r2SCAN gives La<sub>5</sub>Ge<sub>3</sub> in P6<sub>3</sub>/mcm a unit cell volume of 490.9 Å³ and a number of formula units Z of 2. PBEsol gives TiTa<sub>3</sub> in R3m a unit cell volume (hexagonal axes, 48 atoms) of 833.8 Å³. EAM (force field) gives MoPd<sub>3</sub> in I4/mmm a unit cell volume of 124.5 Å³ and a number of formula units Z of 2. SCAN gives SbRh3 in Pm-3m a unit cell volume of 59.88 Å³ and a number of formula units Z of 1. HSE06 gives Zn<sub>4</sub>SbPN<sub>6</sub> in Cm a unit cell volume (Z = 2) of 280.8 Å³ and a volume per atom of 11.70 Å³. r²SCAN+rVV10 predicts that Rb<sub>2</sub>NpCl<sub>2</sub>F<sub>4</sub> in C2/m has a unit cell volume (18 atoms) of 445.7 Å³. r2SCAN gives PbBi<sub>2</sub>SnO<sub>6</sub> in R3 a unit cell volume (hexagonal axes) of 471.8 Å³, a number of atoms in the cell of 30 and a volume per atom of 15.73 Å³. CHGNet 0.3.0+D3(BJ) (machine-learned potential) predicts that LuI3 in P63/m has a unit cell volume of 364.3 Å³, a number of formula units Z of 2 and a volume per atom of 45.53 Å³. r2SCAN predicts that Ir<sub>2</sub>O<sub>3</sub> in Pm has a unit cell volume of 777.0 Å³ and a number of atoms in the cell of 70. PBE gives Nb2MoN3 in P-3m1 a unit cell volume of 63.54 Å³ and a number of formula units Z of 1. r2SCAN predicts that Heusler YCu<sub>2</sub>In in Fm-3m has a unit cell volume (16 atoms) of 287.0 Å³. r2SCAN gives WMoPt<sub>2</sub>Al<sub>4</sub> in Pmmm a unit cell volume of 119.1 Å³ and a number of formula units Z of 1. r²SCAN+rVV10 predicts that PdRuAs<sub>2</sub>Se<sub>2</sub> in P2<sub>1</sub>/c has a unit cell volume (12 atoms) of 214.6 Å³ and a volume per atom of 17.88 Å³. LDA predicts that Zn<sub>2</sub>Si<sub>2</sub>SbAs<sub>3</sub> in C2 has a unit cell volume (16 atoms) of 355.7 Å³ and a volume per atom of 22.23 Å³. r2SCAN predicts that SrCaSi<sub>2</sub>N<sub>4</sub> in C2 has a unit cell volume of 402.6 Å³ and a number of atoms in the cell of 32. SevenNet-l3i5 (machine-learned potential) gives Sr<sub>2</sub>ZrTiO<sub>6</sub> in I4/m a unit cell volume of 266.1 Å³, a number of atoms in the cell of 20 and a volume per atom of 13.31 Å³.